[DFT (r2SCAN)] orthorhombic Co21Cu6Al25Ge2 [Pmmm, No. 47]: volume of the conventional unit cell (54 atoms) = 635.0 Å³
[DFT (PBEsol)] monoclinic CdCu3O4 [Pm, No. 6]: volume of the conventional unit cell = 94.34 Å³, number of atoms in the cell = 8
[MACE-MPA-0 (machine-learned potential)] hexagonal Cu3Rh [P63/mmc, No. 194]: volume of the conventional unit cell (Z = 2) = 101.2 Å³
[hybrid DFT (HSE06)] tetragonal ThTiO4 [I41/a, No. 88]: volume of the conventional unit cell (Z = 4) = 311.5 Å³
[DFT (r2SCAN)] Nb2MoO8 [P1]: volume of the conventional unit cell (11 atoms) = 154.9 Å³
[rev-vdW-DF2] hexagonal Mn2PBr [P-6m2, No. 187]: volume of the conventional unit cell = 253.7 Å³, number of atoms in the cell = 12
[DFT (r2SCAN)] tetragonal Ca14YRuO4(O2)14 [I-4m2, No. 119]: volume of the conventional unit cell = 1181 Å³, number of formula units Z = 2, volume per atom = 12.30 Å³
[DFT (PBEsol)] hexagonal FeSi2 (iron disilicide) [P6/mmm, No. 191] (remark: doubtful): volume of the conventional unit cell (3 atoms) = 35.52 Å³